Simulation summary

Crystal & System & Theory & Defect formation energy at mid-gap [eV] \\
\hline
berlinite-type GaPO$_{4}$ & F$_\text{O}$ defect, 6c position, (x, y, z) = (0.13, 0.73, 0.8), growth chemical potentials minimizing the defect's E$_{form}$ & r2SCAN with HSE06 band edges & 0.36 \\